C6H16CoN10O8 [P-1] / r2SCAN+rVV10 / hull distance 172 meV per atom / atomisation energy per atom 4.40 eV/atom / mass density 2.03 g/cc
PaNpN2Se [I4mm] / r²SCAN / hull distance 0.0 meV per atom / atomisation energy per atom 6.51 eV/atom / mass density 10.24 g/cc / formation energy with SOC -1.917 eV/atom
V2CrFe [P4/mmm] / r²SCAN / density of electronic states at εF 0.46 per eV per atom
LaCoIn5 [P4/mmm] / r²SCAN / one-dimensional rms displacement of La atoms at 298 K 0.077 Å / one-dimensional rms displacement of Co atoms at 298 K 0.088 Å / one-dimensional rms displacement of In atoms at 298 K 0.103 Å
VMnGe [Pnma] / r2SCAN+SOC / orbital moment of V for a-axis magnetisation -0.025 Bohr magnetons / orbital magnetic moment of vanadium with spins along the b axis -0.020 Bohr magnetons
BiCo3O6 [C2/m], no spin / r2SCAN+U / average volume per atom 11 Å³ per atom
LaGdO2Cl2 [P4mm], Gd-155 Mossbauer data / r²SCAN / Gd isomer shift relative to the SmPd3 source 0.57 mm/s / nuclear quadrupole coupling constant of gadolinium 6.37 mm/s / zz component of the Gd electric-field-gradient tensor in its principal axis system 14.5 ×10²¹ V/m² / asymmetry parameter of the electric field gradient at Gd 0.00
C19H11NO2 [Pc] / r2SCAN+rVV10 / closest C–H contact distance 1.08 Å / closest C–N contact distance 1.16 Å / closest C–O contact distance 1.36 Å / smallest carbon–carbon separation d_min 1.37 Å
CdF2(111)/InVO4(010) interface / r2SCAN+rVV10 / work of interfacial separation 1.35 J/m² / minimum interfacial distance 2.04 Å / interfacial dipole -1.88 eV
ordered Mg0.125Zn0.875O [P3m1], gap: HSE06, wavelength: 532, thickness: 500 / an independent-particle absorption spectrum (r2SCAN, shifted to HSE06's gap) / calculated offset of the absorption edge above Eg 0.01 eV / 532 nm refractive index 2.00 / Δn at 532 nm 0.003
Ga3AlPAs3 [Pmm2], +1.5% biaxial strain in the (001) plane / GGA-PBEsol (remark: doubtful) / average high-frequency dielectric constant 12.13 / n_avg (long-wavelength limit, mean over directions) 3.483
Ca2Pt2Al3 [C2/m] / r²SCAN / bare plasma frequency ωpl 4.23 eV / root-mean-square Fermi velocity 6.54 ×10⁵ m/s / ρλ 20.1 ×10⁻¹⁶ Ω m² / minimum plasma frequency 3.01 eV / ωp,max 5.37 eV / best-axis ρλ 15.1 ×10⁻¹⁶ Ω m²
Na3Al(HPO4)(PO4)(OH) [C2/m] / r²SCAN / calculated bandgap 5.3 eV
CaY2Si3O10 [P-1] / r²SCAN / me* at 18° from [01−1] 0.51 m_0 / me* at 12° from [1−1−1] 0.55 m_0 / me* at 24° from [111] 0.59 m_0
cubic CuI(110)/SiC(110) [F-43m] interface / r2SCAN+rVV10 / work of interfacial separation 1.12 J/m² / minimum interfacial distance 1.94 Å / interfacial dipole -0.80 eV
crystalline MoZrN2 gate electrode on a-ZrO2 / r²SCAN (remark: a learned potential made the glass; this method failed its lab check) / effective work function of the metal on the dielectric 3.673 eV
Zr2Ni3IrSi4 [P-4m2] / r²SCAN / ΔEf -0.9 eV/atom
La4FeBi2 [I4/mmm] / r2SCAN+rVV10 / total ms (with SOC) 0.14 μB per formula unit
Li3Cr2PaTe6 [C2/m] / r2SCAN+rVV10 / zz component of the Cr electric-field-gradient tensor in its principal axis system -0.39 ×10²¹ V/m² / asymmetry parameter of the electric field gradient at Cr 0.36 / magnitude of the Cr quadrupole coupling constant 1.42 MHz / frequency of the uppermost Cr NQR line 0.728 MHz
YTiInAl [P4mm], on the lattice of YScInAl / r²SCAN (remark: doubtful) / maximum spin magnetic moment on a single atom 1.230 Bohr magnetons
YAg2ScO4 [P-3m1], conduction electrons / r2SCAN+SOC / S (300 K, doping 1e+18 cm⁻³) -451 uV/K / S (300 K, doping 1e+19 cm⁻³) -257 uV/K / S (300 K, doping 1e+20 cm⁻³) -96 uV/K
NaHgPO4 [Cmcm] / r²SCAN / hull distance 0.0 meV per atom / atomisation energy per atom 4.22 eV/atom / mass density 5.95 g/cc / formation energy with SOC -1.891 eV/atom
Hf3AlN [Cmcm], (001) slab / r²SCAN / surface energy 2.1 J/m²
CaPt3O6 [Cmmm], self-trapped electron / r²SCAN (remark: no self-trapped carrier was found) / self-trapping energy 0.00 eV
ordered InTe0.5Se0.5 [P4mm] / r2SCAN+rVV10 / DOS at EF with SOC 0.38 per eV per atom
La3SbAsO [P21/m] / r2SCAN+rVV10 / stiffness matrix element C44 27.1 GPa / stiffness matrix element C55 25.1 GPa / stiffness matrix element C66 57.1 GPa / stiffness matrix element C15 -0.5 GPa / stiffness matrix element C25 -4.3 GPa / stiffness matrix element C35 -2.7 GPa
Fe3AuAl4 [P4/mmm] / r²SCAN / average imaginary part of the interband relative permittivity (800–2500 nm) 23
CaZn2Si2O7·H2O [Aea2], at 300 K / r²SCAN / 100 × F_cubic/F_harmonic at classical thermal displacements 16
CdSb2Se4 [C2/m] / r2SCAN+rVV10 / mean Bader basin volume V_Bader of Cd 17.7 Å3 / mean Bader basin volume V_Bader of Sb 23.7 Å3 / mean Bader basin volume V_Bader of Se 33.0 Å3
Li3Mg2SbO6 [C2/m] / r2SCAN shifted to the HSE06 gap / direct optical absorption onset E_onset at 1 μm⁻¹ 5.85 eV / calculated absorption onset relative to the band gap 0.15 eV / direct optical absorption onset E_onset at 10 μm⁻¹ 6.20 eV / direct absorption coefficient at 589 nm 0.00 per μm / photovoltaic efficiency limit of a 0.5 μm film from direct optical transitions 0.0 %
NaBC [P63/mmc] / RPA@r2SCAN / ΔEf -0.1 eV/atom
Sc6Zn7 [R-3m] / GGA-PBEsol / ΔEf -0.3 eV/atom